First-principles data

Cr5Ir [P4/mmm, #123] by SCAN+rVV10 (remark: doubtful) → net magnetic moment μ 0.47 μB/atom
diamond-cubic germanium [Fd-3m, #227], Bi_Ge by r2SCAN with HSE06 band edges → (+/0) charge transition level above the VBM 0.76 eV, (+/0) charge transition level below the CBM 0.00 eV [expt.: Ge (Fd-3m): defect level below the conduction band 12.8 meV (for Bi, substitutional donor, +/0), defect level below the conduction band 12.8 meV (for Bi, donor, substitutional)]
wurtzite gallium(III) nitride, Cl_i diffusion, q=+1 by RPA+ on HSE06's orbitals (remark: this method missed its lab check) → migration energy for three-dimensional diffusion 1.15 eV
TaPd5Al4 (110) surface [P4/mmm, #123], d_slab = 6.3 Å by DFT (PBEsol) → surface energy γ 1.59 J/m2
germanium(IV) sulfide (GeS2) [P42/nmc, #137] by HSE06+D3(BJ) → calculated minimum direct band gap 2.618 eV
GaAlO3 [R32, #155] by r2SCAN meta-GGA (remark: without LO-TO splitting) → top zone-centre optical mode 727 1/cm
YAl2 [Fd-3m] by r2SCAN+rVV10 → incompressibility 87 GPa [expt.: bulk modulus 80 GPa]
In4GaAs2Sb3 (100) surface [I-4m2, #119], d_slab = 6.7 Å by HSE06 hybrid DFT → calculated energy gap 0.52 eV
Cs2Sc2As2O [I4/mmm, #139] by r2SCAN+rVV10 → V/N 26.2 A^3/atom
YAg4 [I4/m, #87] by r2SCAN meta-GGA → colour parameter L* 83, a* coordinate in CIELAB color space 2, b* (CIELAB color) 5, C*ab 6
C4H8O2 [P-1, #2] by HSE06 hybrid DFT → calculated Eg^dir 7.04 eV, calculated SOC-corrected band gap 7.02 eV
tetragonal Ta2Se(001)/cubic titanium nitride (100) by r2SCAN+rVV10 → ideal work of separation (W_sep) 0.691 J/m2, shortest nearest-neighbour distance across the interface 3.08 Å, contact potential 0.861 eV
BaAgCmSe3 [Cmcm] by r2SCAN+rVV10 → centroid of the occupied Cm 5f PDOS (VBM set to zero) -2.83 eV, Se 4p PDOS per atom integrated over occupied states 4.9, occupied Se 4p band center relative to the valence band maximum -2.13 eV
TiW2TaC4 [C2/m, #12] by DFT (PBEsol) → DOS within ~0.2 eV of EF 0.272 states/eV per atom
Tl2ZrF6 [P-3m1], (10-10) surface, 15.8 Å film by vdW-DF3-opt2 (remark: doubtful: it includes the strain energy of another functional's geometry) → surface energy γ 0.22 J/m2
Ti2Mo2CN3 [P3m1], Nb substituting for Ti (next to 3 C and 3 N), 1 in 8 by v2-sregTM → maximum local spin moment 0.369 μB
Zr3PdPt2In2Al [Amm2, #38] by r2SCAN meta-GGA → incompressibility 146 GPa
Ni2V4O9 [Cc] by HSE06 hybrid DFT → calculated Eg^dir 1.63 eV
Pd8AlSb2 [Immm, #71] by r2SCAN meta-GGA → modulus of the antimony nuclear quadrupole coupling e²Qq/h 46.5 MHz, highest NQR transition frequency for Sb 13.5 MHz
Y5AlSe4 [I4/m, #87] by the RPA on formation and cohesion (on r2SCAN's orbitals) → atomisation energy per atom within the random phase approximation (RPA) 5.12 eV per atom, energy of formation from the elements within the RPA -1.71 eV per atom
beta-zirconium nitride iodide by evGW0 from r2SCAN → minimum direct band gap (evGW0) 2.97 eV
BaAuSn2Ge [I4mm] by r2SCAN meta-GGA → Im ε_inter at ħω = 3 eV 17, Im ε_inter at ħω = 5 eV 5.4
Al2Ge2O7 [C2/c, #15] by HSE06 hybrid DFT → formation energy per atom -2.36 eV per atom
potassium tetrabromopalladate (K2PdBr4) [P4/mmm, #123] by r2SCAN+rVV10 and r2SCAN → wavenumber ν̃ of the most intense IR line 84 1/cm, intensity of the strongest IR band 90.0 km/mol, ΣI_IR 337 km/mol, highest longitudinal-optic (LO) polar mode frequency 255 1/cm
Cu3BeO4 [P42/mmc, #131] by PBE0 → net magnetic moment μ 0.00 μB/atom
NiMnSb2O8 [Cmmm, #65] by r2SCAN meta-GGA → maximum local spin moment 2.865 μB
BaPt2P3 [P21/c] by r2SCAN with spin–orbit coupling (remark: The undoped crystal's own electrons and holes change the coefficient by 10 μV/K or more up to 10¹⁸ per cm³ at 300 K, up to 10²⁰ at 600 K and up to 10²⁰ at 900 K, and the second set's often at heavier doping and lower temperature too. Those values hang on the gap, and on giving electrons and holes the same relaxation time. r2SCAN usually makes a gap too narrow. HSE06 gives these bands a gap of 0.46 eV) → Seebeck coefficient S of the undoped material in its most conductive direction at 300 K 106 uV/K, Seebeck coefficient S of the undoped material in its most conductive direction at 600 K 59 uV/K, Seebeck coefficient S of the undoped material in its most conductive direction at 900 K 29 uV/K, Seebeck coefficient S of the undoped material at 300 K along the axis of second-highest conductivity 93 uV/K, Seebeck coefficient S of the undoped material at 600 K along the axis of second-highest conductivity 114 uV/K, Seebeck coefficient S of the undoped material at 900 K along the axis of second-highest conductivity 84 uV/K
VCrMnRu [F-43m, #216] by r2SCAN meta-GGA → bare intraband plasma frequency ħω_p 1.84 eV, ħω of the lowest plasmon 9.51 eV, solar absorptance of an opaque sample 41 %, T_vis of a 10 nm film 12 %, average interband ε₂ between 800 and 2500 nm 44
MgNiPuO6 [C2/c, #15] by r2SCAN+U → max. atomic-sphere spin moment ms 1.25 μB
VCu7 [Fm-3m] by DFT (PBEsol) → incompressibility 159 GPa
Cu2HgBr2I2 [P1, #1] by HSE06 hybrid DFT → lowest optical-branch frequency at the BZ center (negative for an imaginary mode) 33.19 1/cm
RbLi3S2 [C2/m] by HSE06 hybrid DFT → calculated energy gap 4.20 eV